[r2SCAN+U] Ca4NiO6 [R-3c]: C_V,m at 50 K = 19 J/(mol K), C_V,m at 100 K = 78 J/(mol K), C_V,m at 200 K = 173 J/(mol K), C_V,m at 298 K = 218 J/(mol K), C_V,m at 600 K = 257 J/(mol K), C_V,m at 1000 K = 268 J/(mol K)
[r2SCAN meta-GGA] HfTiTaPd [P4mm]: energy above hull (E_hull) = 53 meV/atom, atomisation energy per atom = 6.09 eV/atom, N(E_F) = 0.87 per eV per atom, unrenormalised electronic heat capacity coefficient = 8.16 mJ/(mol K²), crystallographic density D_x = 12.08 g cm⁻³, SOC-corrected formation energy = -0.315 eV/atom
[r2SCAN+U] NiP2O7 [P21]: C_V,m at 50 K = 15 J/(mol K), C_V,m at 100 K = 50 J/(mol K), C_V,m at 200 K = 112 J/(mol K), C_V,m at 298 K = 154 J/(mol K), C_V,m at 600 K = 212 J/(mol K), C_V,m at 1000 K = 234 J/(mol K)
[r2SCAN meta-GGA] Zr₂Ti₄C₃S₃ [C2/c]: energy above hull (E_hull) = 39 meV/atom, atomisation energy per atom = 6.58 eV/atom, N(E_F) = 0.23 per eV per atom, unrenormalised electronic heat capacity coefficient = 6.5 mJ/(mol K²), crystallographic density D_x = 5.17 g cm⁻³